{"formula": "monoclinic PaNa5S5", "sg": "No. 12", "case": "at 300 K", "xc": "r2SCAN meta-GGA", "a-axis lattice thermal conductivity of a single 100 nm grain [W/m-K]": 1.6, "κL along b in a single 100 nm grain [W/m-K]": 3.3, "c-axis κph within one 100 nm crystallite [W/m-K]": 1.6}
{"formula": "monoclinic Ta2CoMg2O8", "sg": "No. 15", "case": "at 300 K", "xc": "r²SCAN+U", "a-axis lattice thermal conductivity of a single 100 nm grain [W/m-K]": 2.7, "κL along b in a single 100 nm grain [W/m-K]": 3.4, "c-axis κph within one 100 nm crystallite [W/m-K]": 4.2}
{"formula": "trigonal BiB2O4F", "sg": "No. 145", "case": "at 300 K", "xc": "r2SCAN meta-GGA", "a-axis lattice thermal conductivity of a single 100 nm grain [W/m-K]": 1.5, "κL along b in a single 100 nm grain [W/m-K]": 1.5, "c-axis κph within one 100 nm crystallite [W/m-K]": 2.5}
{"formula": "B-type erbium oxyorthosilicate", "case": "at 300 K", "xc": "r2SCAN meta-GGA", "a-axis lattice thermal conductivity of a single 100 nm grain [W/m-K]": 2.3, "κL along b in a single 100 nm grain [W/m-K]": 2.8, "c-axis κph within one 100 nm crystallite [W/m-K]": 2.4}